Within Stillinger-Weber (force field), Zn2HgCdSe4 (P3m1, No. 156) is found to have a volume of the unit cell (8 atoms) of 201.5 Å³.

ZnAuZr2 (I4/mmm, No. 139) was studied in DFT-HSE06, where its volume of the unit cell (8 atoms) equals 152.0 Å³ and its volume per atom equals 19.01 Å³.

InAgF5 (Immm, No. 71) was studied in DFT-r2SCAN, where its volume of the unit cell (Z = 2) equals 224.1 Å³ and its volume per atom equals 16.01 Å³.

Within DFT-PBEsol, NaAsH2 (Cm) is found to have a volume of the unit cell (8 atoms) of 129.7 Å³.

FeMn2VP4 (Cc, No. 9) was studied in DFT-r2SCAN, where its volume of the unit cell equals 397.8 Å³ and its number of atoms in the cell equals 32.

InLuCl6 (C2/c, No. 15) was studied in r2SCAN+D3(BJ), where its volume of the unit cell equals 877.6 Å³ and its number of formula units Z equals 4.

Within DFT-r2SCAN, U3MnLi4Se8 (R-3m, No. 166) is found to have a volume of the unit cell (hexagonal axes, 48 atoms) of 1119 Å³.

Within r2SCAN+rVV10, NbTeBr3 (P-1, No. 2) is found to have a volume of the unit cell (Z = 4) of 624.2 Å³.

Sn2Nb (Fddd, No. 70) was studied in DFT-r2SCAN, where its volume of the unit cell equals 1081 Å³, its number of atoms in the cell equals 48 and its volume per atom equals 22.53 Å³.

Within DFT-r2SCAN, Sr6GeO8 (Fm-3m, No. 225) is found to have a volume of the unit cell (Z = 4) of 1011 Å³ and a volume per atom of 16.85 Å³.

Ge3Pb6C (R3m, No. 160) was studied in DFT-r2SCAN, where its volume of the unit cell (hexagonal axes) equals 936.1 Å³, its number of formula units Z equals 3 and its volume per atom equals 31.20 Å³.

Within SevenNet-l3i5 (machine-learned potential), Hf2CH (R-3m, No. 166) is found to have a volume of the unit cell (hexagonal axes, 12 atoms) of 148.0 Å³.

Within vdW-DF-cx, BST50 (BaSrTi2O6) (Amm2, No. 38) is found to have a volume of the unit cell (20 atoms) of 247.0 Å³.

rock-salt HfN (Fm-3m) was studied in optB86b-vdW, where its volume of the unit cell (8 atoms) equals 92.09 Å³ and its volume per atom equals 11.51 Å³.

Mo2RhCo (Pmmn) was studied in DFT-r2SCAN, where its volume of the unit cell (8 atoms) equals 109.2 Å³.

Within DFT-r2SCAN, BiNb4Se8 (Imm2) is found to have a volume of the unit cell (26 atoms) of 624.5 Å³.

AlIn2Sb3 (P3m1, No. 156) was studied in WC, where its volume of the unit cell equals 195.1 Å³ and its number of atoms in the cell equals 6.

Within r2SCAN+rVV10, PtGeTe2Br2 (P3m1, No. 156) is found to have a volume of the unit cell (6 atoms) of 171.4 Å³.

Zr2Hf3S10 (C2/m, No. 12) was studied in SevenNet-l3i5+D3(BJ) (machine-learned potential), where its volume of the unit cell (30 atoms) equals 654.4 Å³ and its volume per atom equals 21.81 Å³.

Within RPBE, KBiO2 (R-3m) is found to have a volume of the unit cell (hexagonal axes) of 226.7 Å³, a number of formula units Z of 3 and a volume per atom of 18.89 Å³.

Within DFT-PBE, infinite-layer FeSrO2 is found to have a volume of the unit cell of 53.80 Å³ and a number of atoms in the cell of 4.

Within DFT-r2SCAN, NaO2I (C2/c, No. 15) is found to have a volume of the unit cell (16 atoms) of 263.5 Å³.

WZrCs2Cl6 (P-3m1, No. 164) was studied in DFT-PBE, where its volume of the unit cell (10 atoms) equals 293.1 Å³.

Within PET-OMat-S (machine-learned potential), Ga3AlP2Sb2 (I212121) is found to have a volume of the unit cell (32 atoms) of 807.1 Å³ and a volume per atom of 25.22 Å³.